First-principles data

## VLuNaO4 (space group Pbcm)
PBE+U results
magnetic moment per formula unit: 0.00 μB